DFT results

According to r2SCAN meta-GGA, Ru3Si (space group P4/mmm) has a magnetic moment per formula unit of 0.00 μB. At the r2SCAN+rVV10 level, ZrCuLiS3 (space group Cm) shows a magnetic moment per formula unit of 0.00 μB. At the HSE06+D3 level, AgBSe2 (space group I-42d) shows a M_tot of 0.00 μB per formula unit. According to revTPSS, Fe6GaSn (space group P-6m2) (remark: another spin order may be lower) has a total spin moment of 13.76 μB per formula unit. According to HLE17, TlOsBr6 (space group R-3m) has a magnetic moment per formula unit of 0.00 μB. At the HSE12s level, Fe7Mn (space group Cmmm) (remark: another spin order may be lower) shows a magnetic moment of 23.75 μB per formula unit. According to DFT (PBE), CoMnB2 (space group Pmn21) (remark: other calculations of this phase find no net moment) has a net moment of 1.95 μB/formula unit. At the HSE06 hybrid DFT level, GaAlCo4Fe2C2 (space group I4/mmm) (remark: another spin order may be lower) shows a total magnetic moment of 11.89 μB/formula unit.